{"formula": "Gd5Ru2O12", "sg": "C2/m, No. 12", "xc": "r²SCAN", "root-mean-square displacement of Gd along one axis at 0 K [angstrom]": 0.030, "root-mean-square displacement of Ru along one axis at 0 K [angstrom]": 0.030, "root-mean-square displacement of O along one axis at 0 K [angstrom]": 0.054}
{"formula": "Rb2PbPuSe4", "sg": "P2/m, No. 10", "xc": "r²SCAN+rVV10", "root-mean-square displacement of Rb along one axis at 0 K [angstrom]": 0.053, "root-mean-square displacement of Pb along one axis at 0 K [angstrom]": 0.040, "root-mean-square displacement of Pu along one axis at 0 K [angstrom]": 0.031, "root-mean-square displacement of Se along one axis at 0 K [angstrom]": 0.046}
{"formula": "Al2Si2O7", "sg": "C2/c, No. 15", "xc": "r²SCAN", "root-mean-square displacement of Al along one axis at 0 K [angstrom]": 0.042, "root-mean-square displacement of Si along one axis at 0 K [angstrom]": 0.039, "root-mean-square displacement of O along one axis at 0 K [angstrom]": 0.053}
{"formula": "Ba4Ga4SnSe12", "sg": "P-421c, No. 114", "xc": "r²SCAN+rVV10", "root-mean-square displacement of Ba along one axis at 0 K [angstrom]": 0.043, "root-mean-square displacement of Ga along one axis at 0 K [angstrom]": 0.044, "root-mean-square displacement of Sn along one axis at 0 K [angstrom]": 0.040, "root-mean-square displacement of Se along one axis at 0 K [angstrom]": 0.046}
{"formula": "Zn2AlAsO6", "sg": "C2/c, No. 15", "xc": "r²SCAN", "root-mean-square displacement of Zn along one axis at 0 K [angstrom]": 0.041, "root-mean-square displacement of Al along one axis at 0 K [angstrom]": 0.043, "root-mean-square displacement of As along one axis at 0 K [angstrom]": 0.032, "root-mean-square displacement of O along one axis at 0 K [angstrom]": 0.052}
{"formula": "Ni2Ga3", "sg": "P-3m1, No. 164", "xc": "r²SCAN", "root-mean-square displacement of Ni along one axis at 0 K [angstrom]": 0.041, "root-mean-square displacement of Ga along one axis at 0 K [angstrom]": 0.041}
{"formula": "ZnPdF6", "sg": "R-3, No. 148", "xc": "r²SCAN", "root-mean-square displacement of Zn along one axis at 0 K [angstrom]": 0.043, "root-mean-square displacement of Pd along one axis at 0 K [angstrom]": 0.033, "root-mean-square displacement of F along one axis at 0 K [angstrom]": 0.062}
{"formula": "thiospinel Ni2CoS4", "sg": "Fd-3m", "xc": "r²SCAN", "root-mean-square displacement of Ni along one axis at 0 K [angstrom]": 0.040, "root-mean-square displacement of Co along one axis at 0 K [angstrom]": 0.041, "root-mean-square displacement of S along one axis at 0 K [angstrom]": 0.047}
{"formula": "SrB4S7", "sg": "Pmn21", "xc": "r²SCAN", "root-mean-square displacement of Sr along one axis at 0 K [angstrom]": 0.049, "root-mean-square displacement of B along one axis at 0 K [angstrom]": 0.057, "root-mean-square displacement of S along one axis at 0 K [angstrom]": 0.047}
{"formula": "Mg6ZrS8", "sg": "Fm-3m, No. 225", "xc": "r²SCAN", "root-mean-square displacement of Mg along one axis at 0 K [angstrom]": 0.060, "root-mean-square displacement of Zr along one axis at 0 K [angstrom]": 0.041, "root-mean-square displacement of S along one axis at 0 K [angstrom]": 0.051}
{"formula": "Mg2Rh5GaB2", "sg": "P4/mbm, No. 127", "xc": "r²SCAN", "root-mean-square displacement of Mg along one axis at 0 K [angstrom]": 0.055, "root-mean-square displacement of Rh along one axis at 0 K [angstrom]": 0.033, "root-mean-square displacement of Ga along one axis at 0 K [angstrom]": 0.037, "root-mean-square displacement of B along one axis at 0 K [angstrom]": 0.059}
{"formula": "Y2Ge2O7", "sg": "P43212", "xc": "r²SCAN", "root-mean-square displacement of Y along one axis at 0 K [angstrom]": 0.035, "root-mean-square displacement of Ge along one axis at 0 K [angstrom]": 0.035, "root-mean-square displacement of O along one axis at 0 K [angstrom]": 0.058}
{"formula": "Sc11Ru4", "sg": "Fm-3m, No. 225", "xc": "r²SCAN", "root-mean-square displacement of Sc along one axis at 0 K [angstrom]": 0.050, "root-mean-square displacement of Ru along one axis at 0 K [angstrom]": 0.042}
{"formula": "barium nickel fluoride", "sg": "Cmc21, No. 36", "xc": "r²SCAN+U", "root-mean-square displacement of Ba along one axis at 0 K [angstrom]": 0.041, "root-mean-square displacement of Ni along one axis at 0 K [angstrom]": 0.041, "root-mean-square displacement of F along one axis at 0 K [angstrom]": 0.066}
{"formula": "BiSnSbO6", "sg": "P-31c, No. 163", "xc": "r²SCAN", "root-mean-square displacement of Bi along one axis at 0 K [angstrom]": 0.032, "root-mean-square displacement of Sn along one axis at 0 K [angstrom]": 0.031, "root-mean-square displacement of Sb along one axis at 0 K [angstrom]": 0.030, "root-mean-square displacement of O along one axis at 0 K [angstrom]": 0.056}
{"formula": "Gd3YO6", "sg": "R-3, No. 148", "xc": "r²SCAN", "root-mean-square displacement of Gd along one axis at 0 K [angstrom]": 0.030, "root-mean-square displacement of Y along one axis at 0 K [angstrom]": 0.034, "root-mean-square displacement of O along one axis at 0 K [angstrom]": 0.056}
{"formula": "YIr2Si2", "sg": "I4/mmm, No. 139", "xc": "r²SCAN", "root-mean-square displacement of Y along one axis at 0 K [angstrom]": 0.038, "root-mean-square displacement of Ir along one axis at 0 K [angstrom]": 0.027, "root-mean-square displacement of Si along one axis at 0 K [angstrom]": 0.043}
{"formula": "LaMnF5", "sg": "C2/c", "xc": "r²SCAN+U", "root-mean-square displacement of La along one axis at 0 K [angstrom]": 0.035, "root-mean-square displacement of Mn along one axis at 0 K [angstrom]": 0.044, "root-mean-square displacement of F along one axis at 0 K [angstrom]": 0.077}
{"formula": "plutonium hexaboride", "sg": "Pm-3m, No. 221", "xc": "r²SCAN", "root-mean-square displacement of Pu along one axis at 0 K [angstrom]": 0.032, "root-mean-square displacement of B along one axis at 0 K [angstrom]": 0.053}
{"formula": "Nb2Co2GaSb", "sg": "I-42d, No. 122", "xc": "r²SCAN", "root-mean-square displacement of Nb along one axis at 0 K [angstrom]": 0.032, "root-mean-square displacement of Co along one axis at 0 K [angstrom]": 0.036, "root-mean-square displacement of Ga along one axis at 0 K [angstrom]": 0.038, "root-mean-square displacement of Sb along one axis at 0 K [angstrom]": 0.031}
{"formula": "BaGe7P12", "sg": "R-3, No. 148", "xc": "r²SCAN", "root-mean-square displacement of Ba along one axis at 0 K [angstrom]": 0.049, "root-mean-square displacement of Ge along one axis at 0 K [angstrom]": 0.041, "root-mean-square displacement of P along one axis at 0 K [angstrom]": 0.050}
{"formula": "zirconium tetrachloride", "sg": "P2/c, No. 13", "xc": "r²SCAN+rVV10", "root-mean-square displacement of Zr along one axis at 0 K [angstrom]": 0.046, "root-mean-square displacement of Cl along one axis at 0 K [angstrom]": 0.066}
{"formula": "CsFeF3", "sg": "C2/c, No. 15", "xc": "r²SCAN+U", "root-mean-square displacement of Cs along one axis at 0 K [angstrom]": 0.043, "root-mean-square displacement of Fe along one axis at 0 K [angstrom]": 0.044, "root-mean-square displacement of F along one axis at 0 K [angstrom]": 0.067}
{"formula": "cobalt hydroxybromide", "sg": "C2/m, No. 12", "xc": "r²SCAN+U", "root-mean-square displacement of Co along one axis at 0 K [angstrom]": 0.045, "root-mean-square displacement of O along one axis at 0 K [angstrom]": 0.060, "root-mean-square displacement of H along one axis at 0 K [angstrom]": 0.138, "root-mean-square displacement of Br along one axis at 0 K [angstrom]": 0.047}